HSE06+SOC run on Sr2CuInO3S (P4/nmm), holes finished: Seebeck coefficient at 300 K (doping 1e+18 per cm³) = 599 μV/K, Seebeck coefficient at 300 K (doping 1e+19 per cm³) = 401 μV/K, Seebeck coefficient at 300 K (doping 1e+20 per cm³) = 205 μV/K, Seebeck coefficient at 300 K (doping 1e+21 per cm³) = 41 μV/K
r²SCAN+rVV10 shifted to the HSE06 gap run on KLaMgS3 (Pnma) finished: refractive index at long wavelengths = 2.16, electronic permittivity = 4.67, refractive index at 589 nm = 2.25, birefringence at long wavelengths = 0.009, birefringence at 589 nm = 0.005, Abbe number = 17
r²SCAN run on MoPd14Cu (P4/mmm) finished: volume = 15 Å³/atom
diffusion Monte Carlo on cohesion (with LDA's fixed nodes) run on trigonal Se (P3121) finished: cohesive energy by diffusion Monte Carlo = 2.43 eV per atom [experiment: cohesive energy = 223.4 kJ/mol (atomization enthalpy at 298 K)]
r²SCAN run on MgCd3S2Se2 (R3m) finished: volume = 26 Å³/atom
HSE06+SOC run on Lu3BiO3 (C2/m), holes finished: Seebeck coefficient at 900 K (doping 1e+18 per cm³) = 317 μV/K, Seebeck coefficient at 900 K (doping 1e+19 per cm³) = 322 μV/K, Seebeck coefficient at 900 K (doping 1e+20 per cm³) = 237 μV/K, Seebeck coefficient at 900 K (doping 1e+21 per cm³) = 66 μV/K
r²SCAN run on (032)-oriented CuSnF6 surface (P-1), top layer 3 F, then CuSn finished: filled surface states above valence top = 0.13 eV, empty surface states below conduction bottom = 0.32 eV, tensile surface stress averaged over directions = 0.0 N/m
HSE run on Ge4SiS6 (Cc) finished: calculated least direct gap = 2.33 eV
HSE12s run on Ti2RhC (R-3m), B substituting for C, 1 in 7 finished: density of states within about 0.4 eV of the Fermi level = 0.511 states/eV per atom
HSE06+SOC run on BiInS2 (R-3m), electron transport finished: Seebeck coefficient at 300 K (doping 1e+18 per cm³) = -1 μV/K, Seebeck coefficient at 300 K (doping 1e+19 per cm³) = -1 μV/K, Seebeck coefficient at 300 K (doping 1e+20 per cm³) = -1 μV/K, Seebeck coefficient at 300 K (doping 1e+21 per cm³) = -1 μV/K
r²SCAN+SOC run on D023 HfAl3 (remark: The undoped crystal's own electrons and holes change the coefficient by 10 μV/K or more up to 10²¹ per cm³ at 300 K, up to 10²¹ at 600 K and up to 10²¹ at 900 K, and the second set's often at heavier doping and lower temperature too. Those values, of which some even have their sign reversed, hang on the overlap, and on giving electrons and holes the same relaxation time) finished: undoped Seebeck coefficient (c, 300 K) = -5 μV/K, undoped Seebeck coefficient (c, 600 K) = -9 μV/K, undoped Seebeck coefficient (c, 900 K) = -12 μV/K
r²SCAN shifted to the HSE06 gap+SOC run on SbF3 (P4/nmm) finished: onset of direct absorption at 1 per μm = 4.23 eV, calculated onset above band gap = 0.00 eV, onset of direct absorption at 10 per μm = 4.67 eV, direct absorption at 589 nm = 0.00 per μm, efficiency of an ideal solar cell 0.5 μm thick by direct absorption = 0.0 %
r²SCAN run on zircon-type SmAsO4, T/K = 300 finished: frequency below which heat is carried in 100 nm grains (50%) = 82 cm-1, frequency below which heat is carried in 100 nm grains (90%) = 220 cm-1
r²SCAN with HSE06 band edges run on Ba2Ca(BO3)2 (C2/m), F at the O position (FO), 4i site at (0.28, 0, 0.18), under the growth conditions most favorable for the defect finished: formation energy with Fermi level at valence band top (charge +1) = -2.35 eV, formation energy with Fermi level at valence band top (charge 0) = 2.53 eV, formation energy with Fermi level at valence band top (charge -1) = 6.38 eV
r²SCAN+SOC run on DyCuSn (P63mc), electron transport (remark: The undoped crystal's own electrons and holes change the coefficient by 10 μV/K or more up to 10²¹ per cm³ at 300 K, up to 10²¹ at 600 K and up to 10²¹ at 900 K, and the second set's often at heavier doping and lower temperature too. Those values hang on the overlap, and on giving electrons and holes the same relaxation time. r2SCAN can close a real gap. In the DFT code and without spin-orbit coupling, HSE06 gives these bands no gap) finished: Seebeck coefficient at 600 K (doping 1e+18 per cm³) = -24 μV/K, Seebeck coefficient at 600 K (doping 1e+19 per cm³) = -24 μV/K, Seebeck coefficient at 600 K (doping 1e+20 per cm³) = -25 μV/K, Seebeck coefficient at 600 K (doping 1e+21 per cm³) = -27 μV/K
r²SCAN run on (110)-oriented Sc3AlN surface (Pm-3m) finished: surface energy = 1.9 J/m2